DFT results

β-Al0.5Ga1.5O3/β-Al0.75In0.25GaO3 on β-Al0.5Ga1.5O3(001) by a dielectric-dependent hybrid + spin-orbit coupling (remark: this method failed a lab check: barrier for holes) => band offset VBM(first layer) − VBM(second layer) 0.022 eV